First-principles data

crystal; space group; theory; modulus of rigidity [GPa]; Young's modulus [GPa]
monoclinic NaCo₂PtGeO₈; C2/m; DFT (r2SCAN); 42; 104